First-principles data

| Compound | Space group | Method | Film extinction coefficient at 193 nm | Thin-film refractive index (n) at λ = 193 nm |
|---|---|---|---|---|
| magnesium molybdenum nitride (Mg3MoN4) | Pmn2_1, #31 | r²SCAN with the gap of HSE06, with independent particles | 1.15 | 2.72 |
| orthorhombic TaNaO3 | Pnma, #62 | r²SCAN with the gap of HSE06, with independent particles | 1.09 | 2.42 |